compound; symmetry; method; result
CoRhIr2; I-4m2; DFT-r2SCAN; "plasma frequency 3.16 eV; rms Fermi velocity 2.31 ×10⁵ m/s; resistivity times mean free path 12.5 ×10⁻¹⁶ Ω m²; lowest plasma frequency 2.99 eV; highest plasma frequency 3.24 eV; resistivity times mean free path along best axis 11.9 ×10⁻¹⁶ Ω m²"
yttrium tantalum nitride Y₃Ta₂N₆; I4/mmm; DFT-r2SCAN; "electrons per atom (filled shells, Y 4d) 1.4; band centre from the Fermi level (filled shells, Y 4d) -4.54 eV; electrons per atom (filled shells, Ta 5d) 2.8; band centre from the Fermi level (filled shells, Ta 5d) -5.56 eV; electrons per atom (filled shells, N 2p) 4.1; band centre from the Fermi level (filled shells, N 2p) -4.64 eV"